Simulation summary

Sr3Pt2Sn3 [C2/m] by DFT (r2SCAN) → energy above the convex hull 80 meV/atom, atomization energy per atom 4.14 eV atom⁻¹, D(E<sub>F</sub>) 0.49 per eV per atom, γ<sub>band</sub> 9.20 mJ/(mol K²), mass density 7.39 g cm⁻³, DFT+SOC formation energy -0.802 eV atom⁻¹
ordered YSe<sub>0.5</sub>S<sub>0.5</sub> [R3m, #160] by DFT (r2SCAN) → energy above the convex hull 0.0 meV/atom, atomization energy per atom 5.58 eV atom⁻¹, D(E<sub>F</sub>) 0.12 per eV per atom, γ<sub>band</sub> 0.56 mJ/(mol K²), mass density 5.28 g cm⁻³
CaSbSe2F [P4/nmm] by r2SCAN+rVV10 → energy above the convex hull 22 meV/atom, atomization energy per atom 4.14 eV atom⁻¹, D(E<sub>F</sub>) 0.01 per eV per atom, γ<sub>band</sub> 0.10 mJ/(mol K²), mass density 5.02 g cm⁻³, DFT+SOC formation energy -1.873 eV atom⁻¹
Ti<sub>3</sub>V<sub>3</sub>Ir<sub>2</sub> [R32, #155] by DFT (r2SCAN) → energy above the convex hull 58 meV/atom, atomization energy per atom 5.87 eV atom⁻¹, D(E<sub>F</sub>) 0.75 per eV per atom, γ<sub>band</sub> 14.16 mJ/(mol K²), mass density 9.72 g cm⁻³, DFT+SOC formation energy -0.590 eV atom⁻¹